DFT results

* Y₃AsS₂ in #71: DFT-r2SCAN Bader partial charge averaged over Y sites 1.77 e, Bader partial charge averaged over As sites -1.99 e, Bader partial charge averaged over S sites -1.66 e
* MgP₂ in #96, 600 K: DFT-r2SCAN median mean free path Λ of thermal energy carriers 59 nm, median group velocity of heat-carrying phonons 3.1 km s⁻¹, median phonon lifetime (heat-carrying modes) 16 ps
* TaMo₂Te₆ in #12: r2SCAN+rVV10 computed band-gap energy 0.0 eV
* Hg₂Ge₂Bi₃As in #5: PET-OMat-S (machine-learned potential) lowest zone-centre optic mode frequency (negative when imaginary) 11.98 cm⁻¹
* Gd₂SnH₂ in #139: DFT-r2SCAN real part of the dielectric function at 633 nm 7.7, ε2 at 633 nm 16
* Ag₂F₃ in #15: DFT-HSE06 ε∞ 3.63, RI 1.91, birefringence 0.310, reflectivity below the band gap 0.097, clamped-ion polarisability 8.15 Å³ per formula unit
* BiSbSe₂Te in #160, ultrathin sheet, 2L: DFT (LDA) cleavage energy Ecl 0.4 J/m^2
* Mg₃SbP in #161: diffusion Monte Carlo on cohesion (with LDA's fixed nodes) E_coh (DMC) 2.71 eV per atom
* K₂TlVSe₄ in #121, uniaxially strained by -2% along [001]: DFT-r2SCAN lowest zone-centre optic mode frequency (negative when imaginary) 40.44 cm⁻¹
* SrCdBi₂ in #139: HSE06+SOC ratio of electrical conductivity to relaxation time at 300 K without doping 46 ×10¹⁸ per Ω m s, ratio of electrical conductivity to relaxation time at 600 K without doping 77 ×10¹⁸ per Ω m s, ratio of electrical conductivity to relaxation time at 900 K without doping 100 ×10¹⁸ per Ω m s
* Cs2MgGe3Se8 in P212121: DFT-PBE computed min. direct gap 1.54 eV [observed: band gap 2.04 eV (orthorhombic)]
* MgZn4Ga2 in P-1: DFT-r2SCAN intensity reflection coefficient at 450 nm 78 %, intensity reflection coefficient at 550 nm 79 %, intensity reflection coefficient at 633 nm 78 %, intensity reflection coefficient at 650 nm 78 %
* C₁₇H₁₄Cl₂N₂O₂ in #2: r2SCAN+rVV10 shifted to the HSE06 gap n (λ = 589 nm, E at 19° to a) 1.62, principal refractive index at 589 nm (18° from b) 2.23, n at 589 nm along the indicatrix axis 32° from the crystallographic c axis 3.19
* Zr₂Cr₂CN₃ in #44, ISPIN = 1: vdW-DF-C09 (remark: doubtful: it includes the strain energy of another functional's geometry) ΔE vs. ferromagnetic start 7.64 meV per Cr atom
* Tl₂PdCl₃Br in #38, Zn-for-Tl substitution, 1 in every 8 substituted: DFT-r2SCAN ΔE_sub 1.5 eV
* MgSb2O6 in P42/mnm, electrons: HSE06+SOC 600 K Seebeck coefficient when doped to 1e+18 carriers per cubic centimeter -433 μV K⁻¹, 600 K Seebeck coefficient when doped to 1e+19 carriers per cubic centimeter -241 μV K⁻¹, 600 K Seebeck coefficient when doped to 1e+20 carriers per cubic centimeter -86 μV K⁻¹
* Ti₄FeRh in #123: DFT-r2SCAN C11 239 GPa, C13 93.7 GPa, C33 243 GPa, C44 78.2 GPa, C66 65.8 GPa
* Rb3Li2F5 in I4/mmm: DFT-r2SCAN Bader volume averaged over Rb sites 24.6 Å3, Bader volume averaged over Li sites 3.0 Å3, Bader volume averaged over F sites 16.2 Å3
* amorphous Ta56Pb29Ti8Ge7 oxide: r2SCAN+rVV10 (remark: a learned potential made the glass) 300 K min. thermal conductivity (Cahill-Pohl) 0.63 W/m·K, κ_min (Cahill-Pohl, high-T limit) 0.66 W/m·K, longitudinal elastic wave speed 3.46 km s⁻¹, shear sound velocity 1.90 km s⁻¹
* ordered AgGa₀.₅Al₀.₅S₂ in #82, Ga antisite on the Ag site, Wyckoff position 2a (0, 0, 0): DFT-HSE06 (remark: further charges may be stable) (+1/+2) defect level above the top of the valence band 1.50 eV, (+1/+2) defect level below the bottom of the conduction band 1.21 eV, (0/+1) defect level above the top of the valence band 1.51 eV, (0/+1) defect level below the bottom of the conduction band 1.20 eV
* zincblende cobalt(II) oxide: r2SCAN+U Bader volume averaged over Co sites 11.0 Å3, Bader volume averaged over O sites 12.7 Å3
* BaYZn3CoO7 in Cmc21: r2SCAN+U electron DOS effective mass 7.3 m₀, effective conduction band density of states (300 K) 4.9e+20 per cm³, energy offset of the next same-spin conduction band 0.00 eV, effective hole mass 2.7 m₀, valence-band density-of-states effective mass 4.4 m₀, valence band effective density of states Nv at 300 K 2.3e+20 per cm³
* V₂Rh₃Ir₃ in #187: DFT-r2SCAN Bader partial charge averaged over V sites 1.34 e, Bader partial charge averaged over Rh sites -0.32 e, Bader partial charge averaged over Ir sites -0.58 e
* CdZnTe₂ (100) (P4̄m2) [zincblende (110)]/bismuth oxyfluoride (001) (P4/nmm) heterostructure: r2SCAN+rVV10 with HSE06 band edges barrier height for holes going from the film to the substrate 2.76 eV